Q: What does r2SCAN+rVV10 give for orthorhombic NaCa3Sb2H in Immm, #71?
A: The E(VB) − E(VB−1) is 0.11 eV.

Q: What does GFN1-xTB (tight binding) give for Ga5AlP4As2 in P3m1 (-1% uniaxial strain along [11-20])?
A: The frequency of the lowest Γ-point optical mode (negative values denote imaginary frequencies) is 33.15 cm^-1.

Task: estimate the DFT (r2SCAN) result for cubic Ti3Te in Pm-3n, #223.
Answer: magnitude of the Ti spin magnetic moment with spin-orbit coupling 0.34 Bohr magnetons and net spin magnetisation including spin-orbit coupling 1.46 μB per formula unit

Task: estimate the PET-OMAD-S (machine-learned potential) result for löllingite (iron diarsenide) (at 4 GPa) (remark: without LO-TO splitting).
Answer: highest Γ-point phonon frequency 343 cm^-1

Q: What does hybrid DFT (HSE06) give for monoclinic Ca3CeTi4O12 in Pm, #6?
A: The calculated energy gap is 0.00 eV.

Task: estimate the r2SCAN+rVV10 result for orthorhombic YGe (010) covered by hexagonal magnesium (0001), lattice match 3.
Answer: work of separation 1.61 J/m², smallest cross-interface atomic separation 2.67 Å and ΔΦ (Mg relative to YGe) -0.558 eV

Q: What does r2SCAN+rVV10 give for InSnTe2 in R-3m?
A: The density of states at the Fermi energy is 0.43 per eV per atom.

Q: What does r2SCAN+rVV10 give for trigonal Rb2KRhCl6 in P-3m1, #164?
A: The minimum Rh–Cl interatomic distance is 2.36 Å, the minimum K–Cl interatomic distance is 3.04 Å and the minimum Rb–Cl interatomic distance is 3.28 Å.

Task: estimate the DFT (r2SCAN) result for orthorhombic Bi3AuO7 in C222_1, #20.
Answer: occupation n_6s per Bi atom 1.8, bismuth 6s band centre (filled states only, Fermi level at zero) -8.65 eV, occupation n_6p per Bi atom 1.3, bismuth 6p band centre (filled states only, Fermi level at zero) -4.09 eV, occupation n_5d per Au atom 8.3 and gold 5d band centre (filled states only, Fermi level at zero) -5.81 eV

Task: estimate the DFT (r2SCAN) result for monoclinic Sc6PtAs2Se3 in C2/m, #12.
Answer: imaginary part of the interband dielectric function at 3 eV 8.0 and imaginary part of the interband dielectric function at 5 eV 10

Task: estimate the r2SCAN+rVV10 result for triclinic AgGaIBr3 in P1, #1.
Answer: electron effective mass m* 0.43 m_0

Q: What does r2SCAN+rVV10 give for Lu2SiAt2 in R-3m?
A: The electron DOS mass m_de is 1.6 m_0, the N_c at room temperature is 5e+19 cm⁻³, the energy of the next conduction band above the lowest one is 2.54 eV, the hole effective mass is 0.60 m_0, the effective hole mass for density of states calculations is 1.3 m_0 and the effective density of states for holes at room temperature is 3.8e+19 cm⁻³.

Q: What does DFT (r2SCAN) give for triclinic Mg4IrSn in P-1, #2?
A: The average volume per atom is 22.0 Å^3/atom.

Q: What does DFT (r2SCAN) give for WRu3 in Pmm2?
A: The elastic constant C44 is 165 GPa, the elastic constant C55 is 163 GPa and the elastic constant C66 is 175 GPa.

Task: estimate the DFT (r2SCAN) result for cubic Rb2CaHgF6 in Fm-3m, #225.
Answer: VRH shear modulus G 19.68 GPa, E_VRH 53.04 GPa, c11 102.7 GPa, c12 35.52 GPa and c44 13.55 GPa

Q: What does DFT (r2SCAN) give for rhombohedral DyMg2Cr3S8 in R-3m, #166?
A: The compression modulus is 78 GPa.

Q: What does r2SCAN+rVV10 with HSE06 band edges give for orthorhombic thorium disulfide (100)/monoclinic gallium oxide (100)?
A: The VBM of ThS2 relative to Ga2O3 is 0.796 eV and the CBM of ThS2 relative to Ga2O3 is -1.72 eV.

Q: What does DFT (r2SCAN) give for cubic ThBe13 in Fm-3c, #226?
A: The R at λ = 450 nm is 48 %, the R at λ = 550 nm is 48 %, the R at λ = 633 nm is 47 % and the R at λ = 650 nm is 48 %.

Q: What does HSE06+SOC give for HgCdS2 in Pmn21?
A: The intrinsic thermopower at 900 K with a scattering rate proportional to the density of states is -683 μV K⁻¹.

Task: estimate the rSCAN result for Fe3CoN4 in P-43m.
Answer: E_form -0.04 eV per atom

Q: What does r2SCAN+SOC give for hexagonal LuAuSi in P-6m2, #187 (remark: The undoped crystal's own electrons and holes change the coefficient by 10 μV/K or more up to 10²⁰ per cm³ at 300 K, up to 10²⁰ at 600 K and up to 10²¹ at 900 K, and the second set's often at heavier doping and lower temperature too. Those values, of which some even have their sign reversed, hang on the overlap, and on giving electrons and holes the same relaxation time. r2SCAN can close a real gap. HSE06 gives these bands no gap)?
A: The σ_a/τ (undoped, 300 K) is 98 ×10¹⁸ per Ω m s, the σ_a/τ (undoped, 600 K) is 100 ×10¹⁸ per Ω m s, the σ_a/τ (undoped, 900 K) is 100 ×10¹⁸ per Ω m s, the c-axis electrical conductivity per relaxation time σ/τ of the undoped material at room temperature is 58 ×10¹⁸ per Ω m s, the c-axis electrical conductivity per relaxation time σ/τ of the undoped material at 600 K is 59 ×10¹⁸ per Ω m s and the c-axis electrical conductivity per relaxation time σ/τ of the undoped material at 900 K is 61 ×10¹⁸ per Ω m s.

Task: estimate the r2SCAN+rVV10 with HSE06 band edges result for Sn on In's site in In2MoO4(TeO3)2 in P21/c (site 4e at 0.18 0.74 0.13).
Answer: zero-phonon line for hole capture in charge state 0 2.94 eV, Franck–Condon shift for hole capture at charge 0 0.96 eV, average vibrational quantum for hole capture by a center of charge 0 63 meV, classical barrier for nonradiative hole capture in charge state 0 1.03 eV, emission peak energy for radiative hole capture in charge state 0 1.98 eV and emission FWHM at room temperature for hole capture in charge state 0 0.63 eV

Q: What does r2SCAN+rVV10 give for C12H22N2O2S2 in P-1?
A: The minimum C–H interatomic distance is 1.09 Å, the minimum C–O interatomic distance is 1.24 Å, the minimum C–N interatomic distance is 1.36 Å and the minimum C–S interatomic distance is 1.81 Å.

Task: estimate the DD-r2SCANH with spin-orbit coupling result for orthorhombic Ca3In2O6 in Pmc2_1, #26.
Answer: calculated energy gap 4.98 eV